DFT results

[DFT-r2SCAN] La3Mg4Rh4 (Immm): unit cell volume = 475.0 Å³, number of formula units Z = 2
[DFT-r2SCAN] La3SnN (Pm-3m): cell volume (Z = 1) = 133.5 Å³, volume per atom = 26.70 Å³